Calculated properties

isotropic Eliashberg theory in r2SCAN gives Ti₃GeO [Cmcm] an isotropic Eliashberg Tc of 0.8 K.
Eliashberg theory (on r2SCAN's linear response, with PBEsol's spin-orbit correction) gives Hf₂TiN₃ [I4/mmm] (spin-orbit: if heavy) an isotropic Eliashberg Tc of 13.5 K, a Tc (anisotropic Eliashberg, r2SCAN, any SOC correction included) of 17.4 K, an electron-phonon mass enhancement parameter λ of 1.05, an ω_log (r2SCAN, with any SOC correction) of 18.7 meV, a r2SCAN electronic specific heat coefficient γ, including any spin-orbit correction of 9.83 mJ/(mol K²) and a clean-limit λL (r2SCAN, SOC-corrected where applicable) of 41 nm.
isotropic Eliashberg theory in r2SCAN gives TiNb2Se [P4/nmm] (spin-orbit: if heavy) an isotropic Eliashberg Tc of 3.3 K.